Calculated properties

With r2SCAN+U, we obtain for VO2 (space group P21/c) a computed minimum direct band gap of 0.35 eV.